Computed values

crystal, symmetry, case, functional, remark, acceptor transition level relative to the valence band maximum [eV], depth of the defect's deepest level from the nearer band edge [eV]
Ge2As2Se5, P-3m1, Ag on Ge's site, a hydrogen-like model (on r2SCAN+rVV10's band mass), a hydrogen-like estimate, 0.00, 0.00
GaN, -, calcium-on-gallium substitution, "r2SCAN, against HSE06's band edges", -, 0.74, 0.74